{"compound": "CaPb3Br8", "space_group": "R-3m", "method": "r²SCAN+rVV10", "energy offset between the first and second valence bands [eV]": 0.04}
{"compound": "ClRhS", "space_group": "P63mc", "method": "HSE06", "calculated band gap [eV]": 2.6}
{"compound": "ordered Mg0.75Zn0.25O", "space_group": "P4/nmm", "system": "-2.25% biaxial strain in the (001) plane", "method": "PBEsol", "remark": "without LO-TO splitting", "highest optical phonon frequency at Γ [cm⁻¹]": 638}
{"compound": "SSe2Y2", "space_group": "Immm", "system": "-3% biaxial strain in the (100) plane", "method": "PBEsol on HSE06 bands + spin-orbit coupling", "directionally averaged electron mobility at 300 K [cm2/V·s]": 67.67, "μn (∥ strain plane, avg., 300 K) [cm2/V·s]": 52.24, "mobility of electrons along the normal to the strained plane at T = 300 K [cm2/V·s]": 98.51, "orientation-averaged mobility of holes at 300 K [cm2/V·s]": 68.03, "average hole mobility in the strained plane at 300 K [cm2/V·s]": 57.51, "hole mobility μ⊥ at 300 K (perpendicular to the strain plane) [cm2/V·s]": 89.09}
{"compound": "Ca3O6Rh", "space_group": "R-3", "system": "at 300 K", "method": "r2SCAN", "median phonon MFP for thermal transport [nm]": 55, "median group velocity of heat-carrying phonons [km/s]": 3.2, "median lifetime of the phonons responsible for heat conduction [ps]": 15}
{"compound": "Rb6Be8O11", "space_group": "P-1", "method": "r²SCAN + spin-orbit coupling", "magnitude of the valence-band spin splitting [meV]": 0.00, "α (VB spin splitting) [eV Å]": 0.00, "conduction-band spin splitting [meV]": 0.00, "conduction band spin splitting parameter αc [eV Å]": 0.00}
{"compound": "CaV4O9", "space_group": "P4/n", "method": "r²SCAN+U", "magnitude of e²qQ/h at the V site [MHz]": 8.70, "position of the highest-frequency peak in the vanadium NQR spectrum [MHz]": 1.80}
{"compound": "cubic ZrRu(111) grown on rhombohedral Sb2TeSe2(0001)", "method": "r²SCAN+rVV10", "remark": "this method failed a lab check: work of separation", "W_sep [J m⁻²]": 2.44}
{"compound": "CuLuSn", "space_group": "P63mc", "system": "conduction electrons", "method": "HSE06 + spin-orbit coupling", "largest ratio of power factor to scattering time at 300 K [×10¹⁰ W/(m K² s)]": 1.1, "largest ratio of power factor to scattering time at 600 K [×10¹⁰ W/(m K² s)]": 4.6, "largest ratio of power factor to scattering time at 900 K [×10¹⁰ W/(m K² s)]": 10}
{"compound": "MnO4Pb2", "space_group": "P-421c", "method": "r²SCAN+U", "calculated density [g/cm3]": 8.28, "E_hull (compound itself excluded from the hull) [meV atom⁻¹]": 4}
{"compound": "Al2C2Th3", "space_group": "I4/mmm", "method": "r2SCAN", "450 nm reflectance [%]": 47, "550 nm reflectance [%]": 56, "633 nm reflectance [%]": 57, "650 nm reflectance [%]": 57}
{"compound": "C16H14CoN4O2S2", "space_group": "P-1", "method": "r²SCAN+rVV10", "second-order elastic constant C45 [GPa]": 0.1, "second-order elastic constant C46 [GPa]": -3.9, "second-order elastic constant C56 [GPa]": 0.3}
{"compound": "Cu7Rh", "space_group": "P4/mmm", "method": "r²SCAN+SOC", "mean atomic volume [Å^3/atom]": 12}
{"compound": "AuIn2Pd", "space_group": "P-3m1", "method": "r2SCAN", "E_f [eV atom⁻¹]": -0.4}
{"compound": "A15 Nb3Te(100)/triclinic HZO(001) [baddeleyite (001)] contact", "method": "r²SCAN+rVV10 with HSE06 band edges", "remark": "this method failed a lab check: a barrier's change between two metals on one substrate", "electron Schottky barrier [eV]": 1.30, "hole Schottky barrier [eV]": 4.07}
{"compound": "Ba2Cd2Sb3", "space_group": "C2/m", "method": "r²SCAN+rVV10", "mean vibrational wavenumber of the Ba sublattice [cm⁻¹]": 81, "mean vibrational wavenumber of the Cd sublattice [cm⁻¹]": 88, "mean vibrational wavenumber of the Sb sublattice [cm⁻¹]": 103}